Simulation summary

Calculations on non-crystalline La-Hf-O (cation ratio La:Hf = 60:40) with r2SCAN+rVV10 (remark: a learned potential made the glass) yield a vibrational entropy at 300 K of 2.92 k_B per atom and a zero point energy EZP of 55.9 meV atom⁻¹.

With DFT (r2SCAN), we obtain for a-Mg7Zn3 (remark: a learned potential made the glass; some cells are partly ordered) a vibrational entropy at 300 K of 4.16 k_B per atom and a zero point energy EZP of 30.7 meV atom⁻¹.

With r2SCAN+rVV10, we obtain for non-crystalline germanium-arsenic-selenium (17 at.% Ge, 28 at.% As and 55 at.% Se) (remark: a learned potential made the glass) a vibrational entropy at 300 K of 4.85 k_B per atom and a zero point energy EZP of 27.7 meV atom⁻¹.

With r2SCAN+rVV10, we obtain for glassy Si0.83B0.17O0.59N0.88 (remark: a learned potential made the glass; the cells have voids) a vibrational entropy at 300 K of 1.29 k_B per atom and a zero point energy EZP of 114 meV atom⁻¹.

Calculations on amorphous Sb60S40 with r2SCAN+rVV10 (remark: a learned potential made the glass) yield a vibrational entropy at 300 K of 4.93 k_B per atom and a zero point energy EZP of 26.9 meV atom⁻¹.

Calculations on non-crystalline Ti-Ta-Te-O (cation ratio Ti:Ta:Te = 23:22:55) with r2SCAN+rVV10 (remark: a learned potential made the glass) yield a vibrational entropy at 300 K of 2.59 k_B per atom and a zero point energy EZP of 67.2 meV atom⁻¹.

With r2SCAN+rVV10, we obtain for non-crystalline Al-Si-O (cation ratio Al:Si = 53:47) (remark: a learned potential made the glass) a vibrational entropy at 300 K of 1.67 k_B per atom and a zero point energy EZP of 97.7 meV atom⁻¹.

With r2SCAN+rVV10, we obtain for non-crystalline tin-germanium-tellurium-selenium (11 at.% Sn, 32 at.% Ge, 28 at.% Te and 29 at.% Se) (remark: a learned potential made the glass) a vibrational entropy at 300 K of 5.33 k_B per atom and a zero point energy EZP of 22.5 meV atom⁻¹.

Calculations on non-crystalline (Ti0.72Si0.28)O2 with r2SCAN+rVV10 (remark: a learned potential made the glass) yield a vibrational entropy at 300 K of 1.96 k_B per atom and a zero point energy EZP of 83.3 meV atom⁻¹.

With DFT (r2SCAN), we obtain for amorphous cobalt-scandium-boron (73 at.% Co, 5 at.% Sc and 22 at.% B) (remark: a learned potential made the glass) a vibrational entropy at 300 K of 3.01 k_B per atom and a zero point energy EZP of 49.4 meV atom⁻¹.

Calculations on non-crystalline SiC1.231N0.333 (2.506 g/cc) with r2SCAN+rVV10 (remark: a learned potential made the glass) yield a vibrational entropy at 300 K of 1.29 k_B per atom and a zero point energy EZP of 108 meV atom⁻¹.

Calculations on non-crystalline La-Zr-Ge-O (cation ratio La:Zr:Ge = 51:42:7) with r2SCAN+rVV10 (remark: a learned potential made the glass) yield a vibrational entropy at 300 K of 2.73 k_B per atom and a zero point energy EZP of 59.3 meV atom⁻¹.

With r2SCAN+rVV10, we obtain for non-crystalline arsenic-antimony-selenium-sulfur (13 at.% As, 20 at.% Sb, 56 at.% Se and 11 at.% S) (remark: a learned potential made the glass) a vibrational entropy at 300 K of 5.10 k_B per atom and a zero point energy EZP of 25.3 meV atom⁻¹.

Calculations on amorphous Si58Al32P10 oxide with r2SCAN+rVV10 (remark: a learned potential made the glass) yield a vibrational entropy at 300 K of 1.70 k_B per atom and a zero point energy EZP of 101 meV atom⁻¹.

Calculations on non-crystalline germanium-arsenic-antimony-tellurium (24 at.% Ge, 10 at.% As, 8 at.% Sb and 58 at.% Te) with r2SCAN+rVV10 (remark: a learned potential made the glass) yield a vibrational entropy at 300 K of 5.63 k_B per atom and a zero point energy EZP of 20.5 meV atom⁻¹.

With r2SCAN+rVV10, we obtain for non-crystalline Nb-W-Ti-Si-O (cation ratio Nb:W:Ti:Si = 51:22:20:7) (remark: a learned potential made the glass) a vibrational entropy at 300 K of 2.35 k_B per atom and a zero point energy EZP of 75.0 meV atom⁻¹.